Simulation summary

Task: estimate the r²SCAN result for rhombohedral Li3 N3 Sr1 V1 in R-3.
Answer: Sr quadrupolar coupling magnitude 39.7 MHz, highest ν_NQR(Sr) 6.61 MHz, electric field gradient (EFG) Vzz at vanadium nuclei 9.13 ×10²¹ V/m², ηQ(V) 0.00, V quadrupolar coupling magnitude 11.5 MHz and highest ν_NQR(V) 2.46 MHz

Task: estimate the r²SCAN result for monoclinic B1 Mg1 Pd3 in C2.
Answer: ρλ along the worst axis 29.2 ×10⁻¹⁶ Ω m²

Task: estimate the r2SCAN with HSE06 band edges result for the Sr self-interstitial (Sr_{i}) in β-SrCN2 (in the growth that favours it most) (remark: further charges may be stable).
Answer: ΔEf(q = +2) with the Fermi energy at the VBM -3.19 eV, ΔEf(q = +1) with the Fermi energy at the VBM -1.04 eV and ΔEf(q = 0) with the Fermi energy at the VBM 2.40 eV

Q: What does r²SCAN give for rhombohedral Ga3 Li2 O8 Sb1 in R-3m?
A: The m*_DOS (electrons) is 0.38 mₑ, the effective density of states in the conduction band at room temperature is 5.8e+18 cm⁻³, the energy of the next conduction band above the lowest one is 2.50 eV, the effective mass of holes is 4.1 mₑ, the valence-band density-of-states effective mass is 9.9 mₑ and the Nv at room temperature is 7.9e+20 cm⁻³.

Q: What does PET-OMat-S (machine-learned potential) give for LuNi4Sn in F-43m?
A: The formation energy is -0.42 eV per atom.

Task: estimate the HSE06 result for a defect pair of a vacancy on the La sublattice and a H interstitial (V_{La}–H_{i}) in hexagonal La2O3 in P-3m1 (remark: the host may rearrange around v_La–H_i(0); the host may rearrange around v_La(-1)).
Answer: E_bind (energy cost of separating the pair) for V_{La} (q = -1) + H_{i} (q = +1) → (V_{La}-H_{i}) (q = 0) 1.18 eV

Q: What does r²SCAN give for Ni2RuAl3 in P-3m1?
A: The ρ is 6.76 g/cm3, the energy relative to the most stable decomposition products is 54 meV per atom, the cohesive energy of the solid is 5.08 eV per atom and the electronic DOS g(EF) is 0.50 per eV per atom.

Q: What does r2SCAN+rVV10 give for rhombohedral RbDyS2(0001) on a rhombohedral barium hexafluoronickelate(IV) (11-20) substrate?
A: The work of separation is 0.81 J m-2, the minimum atom–atom distance between film and substrate is 2.64 angstrom and the interface dipole potential step ΔV is -5.24 eV.